First-principles data

At the r²SCAN level, a-Zr₀.₆₅Ni₀.₃₅ (remark: a learned potential made the glass) shows a vibrational entropy S_vib at 300 K of 4.52 k_B per atom and a zero point energy EZP of 26.2 meV atom⁻¹.
At the r²SCAN level, Pt3Cu4Au2 (C2/m) shows an E_hull of 44 meV atom⁻¹, a cohesive energy of the solid of 4.48 eV/atom, an electronic DOS g(EF) of 0.35 per eV per atom, a γ_bare of 7.38 mJ/(mol K²), a D_calc of 16.05 g/cm^3 and an E_form (SOC) of -0.097 eV/atom.
According to r²SCAN, MnFe6Al5 (Cmmm) has an E_hull of 108 meV atom⁻¹, a cohesive energy of the solid of 4.24 eV/atom, an electronic DOS g(EF) of 0.62 per eV per atom, a γ_bare of 17.5 mJ/(mol K²) and a D_calc of 5.77 g/cm^3.
According to PBEsol+DMFT, hexagonal Ti₃Al (P6₃/mmc, No. 194) (biaxially strained by -1% in the (112̄0) plane) has a Sommerfeld coefficient γ of 7.380 mJ/(mol K²).
According to r²SCAN, orthorhombic SrScAsH₂ (Cmcm, No. 63) has an isochoric heat capacity CV at T = 50 K of 22.0 J/(mol K), an isochoric heat capacity CV at T = 100 K of 49.5 J/(mol K), an isochoric heat capacity CV at T = 200 K of 70.5 J/(mol K), an isochoric heat capacity CV at T = 298 K of 84.0 J/(mol K), an isochoric heat capacity CV at T = 600 K of 108.0 J/(mol K) and an isochoric heat capacity CV at T = 1000 K of 118.0 J/(mol K).
At the r²SCAN level, tetragonal MnPd₅Au₂ (I4/mmm, No. 139) shows an E_hull of 7 meV atom⁻¹, a cohesive energy of the solid of 4.06 eV/atom, an electronic DOS g(EF) of 0.58 per eV per atom, a γ_bare of 10.88 mJ/(mol K²), a D_calc of 13.1 g/cm^3 and an E_form (SOC) of -0.249 eV/atom.
According to r2SCAN+rVV10, tetragonal CeTe₂ (P4/nmm, No. 129) has an E_hull of 6 meV atom⁻¹, a cohesive energy of the solid of 4.63 eV/atom, an electronic DOS g(EF) of 0.22 per eV per atom, a γ_bare of 1.53 mJ/(mol K²), a D_calc of 7.05 g/cm^3 and an E_form (SOC) of -1.501 eV/atom.
According to PBEsol+DMFT, tetragonal Fe₂PtB₂ (P4/mbm, No. 127) (with the lattice vectors of Fe₂NiB₂) has a Sommerfeld coefficient γ of 20.155 mJ/(mol K²).
According to r²SCAN, rhombohedral Ba₂Mg₃In (R3̄m, No. 166) has an E_hull of 27 meV atom⁻¹, a cohesive energy of the solid of 2.18 eV/atom, an electronic DOS g(EF) of 0.80 per eV per atom, a γ_bare of 11.28 mJ/(mol K²) and a D_calc of 3.91 g/cm^3.
At the r²SCAN level, Pd3GaBi2 (Cmc21) shows an E_hull of 49 meV atom⁻¹, a cohesive energy of the solid of 3.66 eV/atom, an electronic DOS g(EF) of 0.26 per eV per atom, a γ_bare of 3.72 mJ/(mol K²), a D_calc of 11.07 g/cm^3 and an E_form (SOC) of -0.340 eV/atom.
At the r²SCAN level, hexagonal Ba₃Pt₂InO₉ (P6₃/mmc, No. 194) shows an E_hull of 2 meV atom⁻¹, a cohesive energy of the solid of 4.90 eV/atom, an electronic DOS g(EF) of 0.52 per eV per atom, a γ_bare of 18.3 mJ/(mol K²), a D_calc of 8.12 g/cm^3 and an E_form (SOC) of -1.896 eV/atom.
According to PBEsol+DMFT, CoPdNi3 (Imm2) (+1.2% uniaxial strain along [001]) has a Sommerfeld coefficient γ of 134.45 mJ/(mol K²).
According to r²SCAN, tetragonal YZrFe₄Si₄ (P4/mmm, No. 123) has an E_hull of 15 meV atom⁻¹, a cohesive energy of the solid of 5.27 eV/atom, an electronic DOS g(EF) of 0.34 per eV per atom, a γ_bare of 8.1 mJ/(mol K²) and a D_calc of 5.74 g/cm^3.
According to r²SCAN, trigonal Sc₅InN₆ (P3̄m1, No. 164) has a lowest zone-centre optic mode frequency (negative when imaginary) of 92.85 cm⁻¹, a direction-averaged CLTE at 300 K of 8.118 ppm/K, a mean Gruneisen parameter ⟨γ⟩ (300 K) of 1.848, a heat capacity at 300 K under constant pressure of 234.5 J/(mol K) and an entropy at 298.15 K of 211.2 J/(mol K).
At the r2SCAN+rVV10 level, orthorhombic Ba₂GeSe₄ (Ama2, No. 40) shows an isochoric heat capacity CV at T = 50 K of 81.9 J/(mol K), an isochoric heat capacity CV at T = 100 K of 131.6 J/(mol K), an isochoric heat capacity CV at T = 200 K of 160.3 J/(mol K), an isochoric heat capacity CV at T = 298 K of 168.0 J/(mol K), an isochoric heat capacity CV at T = 600 K of 172.9 J/(mol K) and an isochoric heat capacity CV at T = 1000 K of 174.3 J/(mol K).
At the PBEsol+DMFT level, tetragonal CoPt₄ (I4/mmm, No. 139) (biaxially strained by -0.8% in the (001) plane) shows a Sommerfeld coefficient γ of 58.75 mJ/(mol K²).
According to r²SCAN, monoclinic Ta₂O₅ (C2/m, No. 12) has an isochoric heat capacity CV at T = 50 K of 21.0 J/(mol K), an isochoric heat capacity CV at T = 100 K of 58.8 J/(mol K), an isochoric heat capacity CV at T = 200 K of 107.1 J/(mol K), an isochoric heat capacity CV at T = 298 K of 132.3 J/(mol K), an isochoric heat capacity CV at T = 600 K of 160.3 J/(mol K) and an isochoric heat capacity CV at T = 1000 K of 168.7 J/(mol K). When Ta2O5 (phase not stated) is measured, the heat capacity is 135.05 J/(mol K) (298.15 K).
According to r²SCAN, monoclinic TlSmW₂O₈ (C2/c, No. 15) has an isochoric heat capacity CV at T = 50 K of 56 J/(mol K), an isochoric heat capacity CV at T = 100 K of 114 J/(mol K), an isochoric heat capacity CV at T = 200 K of 188 J/(mol K), an isochoric heat capacity CV at T = 298 K of 228 J/(mol K), an isochoric heat capacity CV at T = 600 K of 275 J/(mol K) and an isochoric heat capacity CV at T = 1000 K of 290 J/(mol K).
At the r²SCAN level, PbBAsO5 (P31) shows a vibrational entropy at 50 K of 22.4 J/(mol K), a vibrational entropy at 100 K of 56.8 J/(mol K), a vibrational entropy at 200 K of 116.0 J/(mol K), a vibrational entropy at 298 K of 164.0 J/(mol K), a vibrational entropy at 600 K of 272.8 J/(mol K) and a vibrational entropy at 1000 K of 366.4 J/(mol K).
At the PBEsol+DMFT level, La4Ni4Ge2AsP (Imm2) (+0.8% uniaxial strain along [010]) shows a Sommerfeld coefficient γ of 17.06 mJ/(mol K²).
According to r²SCAN, TaGe (Immm) has an E_hull of 89 meV atom⁻¹, a cohesive energy of the solid of 6.16 eV/atom, an electronic DOS g(EF) of 0.21 per eV per atom, a γ_bare of 1.00 mJ/(mol K²), a D_calc of 12.13 g/cm^3 and an E_form (SOC) of -0.253 eV/atom.
According to r²SCAN, ScRu6Ga5 (Cmmm) has an E_hull of 8 meV atom⁻¹, a cohesive energy of the solid of 5.08 eV/atom, an electronic DOS g(EF) of 0.79 per eV per atom, a γ_bare of 22.4 mJ/(mol K²) and a D_calc of 9.93 g/cm^3.
According to r²SCAN, Sn-doped Ag₅Zn₈ (Sn on 3/16 Zn sites) (remark: it fails the test of stability) has a volume change on formation from the elements of -0.792 %, a ΔfH of 0.0372 eV/atom and a signed distance to the convex hull of competing phases (negative if stable) of 0.067 eV/atom.
At the r²SCAN level, hexagonal Y₃CoGa₃Ge₂ (P6̄2m, No. 189) shows an E_hull of 22 meV atom⁻¹, a cohesive energy of the solid of 4.44 eV/atom, an electronic DOS g(EF) of 0.27 per eV per atom, a γ_bare of 5.85 mJ/(mol K²) and a D_calc of 6.58 g/cm^3.